{"formula": "LuAlSi2O7", "sg": "C2/c", "xc": "DFT-r2SCAN", "unit cell volume (Z = 4) [Å³]": 497.2}
{"formula": "EuCaH2I2", "sg": "P4mm, tetragonal", "xc": "r2SCAN+rVV10", "unit cell volume (Z = 1) [Å³]": 145.1}
{"formula": "Zn4Pt2Np", "sg": "P42/mnm, tetragonal", "xc": "DFT-r2SCAN", "unit cell volume (14 atoms) [Å³]": 239.1, "volume per atom [Å³]": 17.08}
{"formula": "CuGaAl4Se8", "sg": "P-42m", "xc": "DFT-r2SCAN", "unit cell volume [Å³]": 333.8, "number of formula units Z": 1}